compound & space group & case & functional & remark & result \\
\hline
triclinic C₁₈H₂₀B₂F₆MnN₁₂Sb & P1̄ & - & r2SCAN+rVV10 & - & electron effective mass m* 7.10 mₑ \\
Gd2PdPt3Sn2 & P3m1 & - & r2SCAN & - & μ_0M_s 1.02 T; spin polarisation P(EF) -5 % \\
tetragonal HfTaMn & I4mm & - & r2SCAN & - & electric field gradient (EFG) Vzz at hafnium nuclei -3.27 ×10²¹ V/m²; electric field gradient asymmetry η at the hafnium nucleus 0.00; magnitude of e²qQ/h at the Hf site 266 MHz; highest ν_NQR(Hf) 57.1 MHz; electric field gradient (EFG) Vzz at tantalum nuclei 13.4 ×10²¹ V/m²; electric field gradient asymmetry η at the tantalum nucleus 0.00 \\
orthorhombic ordered HgS₀.₂₅Se₀.₅Te₀.₂₅ & Pmm2 & pressure: 2 GPa & SevenNet-l3i5 (machine-learned potential) & - & V/N 29.9 Å³ per atom \\
Be2PdO3 & P42/mmc & - & a fit to the RPA's screening (on r2SCAN's bands) & - & range-separation parameter 1.48 Å⁻¹ \\
trigonal Pb₂GeTeSe₂ & P3m1 & - & r2SCAN+rVV10 & - & V/N 28.4 Å³ per atom \\
rhombohedral ScCrN₂ & R3̄m & T/K = 300 & r2SCAN & - & lattice thermal conductivity κL 44 W/(m K); kL (no isotope scattering) 45 W/(m K); lattice thermal conductivity of a polycrystal with 100 nm grains 23 W/(m K); phononic thermal diffusivity 15 mm²/s; isochoric volumetric heat capacity 3.00 MJ/(m³ K); heat-capacity-weighted anharmonic linewidth (% of frequency) 0.70 \\
tetragonal MnGeO₄ & I4₁md & - & r2SCAN+U & - & spacing between the uppermost valence band and the next one of like spin 0.36 eV \\
trigonal AcScWO₆ & P3̄1c & - & HSE06 & - & computed minimum direct band gap 4.84 eV; computed band gap in the presence of spin-orbit coupling 4.69 eV; computed direct band gap with SOC 4.69 eV \\
triclinic Zn₃Mn₂Ta₆O₂₀ & P1 & - & r2SCAN+U shifted to the HSE06 gap & - & long-wavelength refractive index 2.12; electronic part of the relative permittivity (εel) 4.48; n at 589 nm 2.18; long-wavelength birefringence 0.095; 589 nm birefringence 0.101; Abbe's number 25 \\
monoclinic AgCuO₂ & P2₁/c & - & TASK & doubtful: so small a gap may close between the k-points & optical absorption threshold at 10 per micron 0.584 eV; reflectance (589 nm) 47.27 %; n at 589 nm 2.785; imaginary refractive index (589 nm) 2.608; n at 193 nm 1.509; imaginary refractive index (193 nm) 1.019 \\
ZnMnO2 & Pna21 & - & r2SCAN+U & - & maximum local magnetic moment 4.03 μ_B; μ_0M_s 0.00 T; magnetic energy difference ΔE = E_other − EFM (lowest-energy other order) -78 meV per magnetic atom \\